First-principles data

Formula	Space group	Functional	Remark	Result	experimental value
cubic Laves phase Mg<sub>2</sub>Th	-	r2SCAN meta-GGA	-	formation energy from the elements 0.00 eV/atom	Mg2Th (phase not stated): formation enthalpy = -0.108 eV/atom (298 K)
GaSeI	Pca2<sub>1</sub>	r2SCAN+rVV10	-	incompressibility 16 GPa	-
FeB-type TiB	-	r2SCAN meta-GGA	without LO-TO splitting	highest optical phonon frequency at Γ 774 1/cm	-
ZnRh<sub>2</sub>Ca<sub>2</sub>	C2/c	r2SCAN meta-GGA	-	free-carrier plasma energy without interband screening 2.82 eV; smallest eigenvalue of the unscreened plasma frequency tensor 2.42 eV; first (lowest) plasmon energy 7.92 eV; localized surface plasmon resonance quality factor −ε<sub>1</sub>/ε<sub>2</sub> at 633 nm 0.01; percentage of solar radiation absorbed by an opaque slab 46 %; visible light transmittance of a 10 nm film 28 %	-